BaMg₂Au₂ (space group #139) / r²SCAN+SOC / cell volume V (10 atoms): 250.1 Å³
AlNbO₃ (space group #29) / r2SCAN / volume of the conventional unit cell: 218.4 Å³ / number of atoms in the cell: 20
Ga₂BiSb (space group #122) / r²SCAN+rVV10 / unit cell volume (16 atoms): 478.7 Å³ / volume per atom: 29.92 Å³
CsTlTcFCl₅ (space group #44) / r2SCAN / unit-cell volume: 491.7 Å³ / number of formula units Z: 2
Li₃O (space group #59) / r2SCAN / unit cell volume (80 atoms): 926.4 Å³
Ba₂HfOS₃ (space group #71) / PBEsol / volume of the unit cell (14 atoms): 330.4 Å³
Tl₂P₂S₆ (space group #71) / optB86b-vdW / volume of the conventional unit cell (Z = 2): 484.8 Å³ / volume per atom: 24.24 Å³
P₂S₂Te (space group #139) / PBEsol / cell volume V: 185.6 Å³ / number of formula units Z: 2 / volume per atom: 18.56 Å³
Sr₂Pb₃O₈ (space group #12) / r2SCAN / conventional cell volume (26 atoms): 426.7 Å³
Hf₂GeTiO₈ (space group #65) / N12 / unit cell volume: 262.7 Å³ / number of formula units Z: 2 / volume per atom: 10.94 Å³
MgAu2CrF7 (space group Imma) / PBE+U / unit cell volume: 640.2 Å³ / number of atoms in the cell: 44
ZrGeO4 (space group I41/amd) / SCAN+rVV10 / unit cell volume (24 atoms): 281.5 Å³ / volume per atom: 11.73 Å³